marcasite iron ditelluride (Pnnm), at 600 K / r²SCAN / frequency below which heat is carried in 100 nm grains (50%): 85 cm-1 / frequency below which heat is carried in 100 nm grains (90%): 152 cm-1
CoNiMg14O16 (Pmmm), at 600 K / r²SCAN+U / frequency below which heat is carried in 100 nm grains (50%): 164 cm-1 / frequency below which heat is carried in 100 nm grains (90%): 430 cm-1
CrLaOS2 (Pnma), at 600 K / r²SCAN / frequency below which heat is carried in 100 nm grains (50%): 80 cm-1 / frequency below which heat is carried in 100 nm grains (90%): 240 cm-1
Ca2ScSbO6 (P21/c), at 600 K / r²SCAN / frequency below which heat is carried in 100 nm grains (50%): 91 cm-1 / frequency below which heat is carried in 100 nm grains (90%): 280 cm-1
NbTaCu6S8 (P-4m2), at 600 K / r²SCAN / frequency below which heat is carried in 100 nm grains (50%): 46 cm-1 / frequency below which heat is carried in 100 nm grains (90%): 75 cm-1
Ga5CuSe8 (P-42m), at 600 K / r²SCAN / frequency below which heat is carried in 100 nm grains (50%): 46 cm-1 / frequency below which heat is carried in 100 nm grains (90%): 89 cm-1
MgSnAs2O8 (C2/m), at 600 K / r²SCAN / frequency below which heat is carried in 100 nm grains (50%): 88 cm-1 / frequency below which heat is carried in 100 nm grains (90%): 270 cm-1
calcium thiogallate (Fddd), at 300 K / r²SCAN / frequency below which heat is carried in 100 nm grains (50%): 50 cm-1 / frequency below which heat is carried in 100 nm grains (90%): 112 cm-1